Simulation summary

We ran r2SCAN on BaMnNiAs2 (I-4m2) and found that its formation energy is -0.82 eV/atom. We ran HSE06 on a complex of antisite Zn on the Ga sublattice and an In monovacancy (Zn(Ga)–V(In)) in InGaZnO₄ (P2/m, #10) (an ordered alloy) (remark: Zn_Ga–v_In(-4) can rearrange into a lower defect; Zn_Ga–v_In(-4) may not be converged; Zn_Ga–v_In can rearrange into a lower defect) and found that its binding energy Eb for Fermi energy at the conduction band edge (isolated defects minus complex) is -0.96 eV. We ran r2SCAN on GdNiO₃ (Pnma, #62) and found that its V/N is 10.7 Å^3/atom. We ran r2SCAN on ZrMnAu₆ (C2/m, #12) and found that its DOS at EF is 0.36 per eV per atom.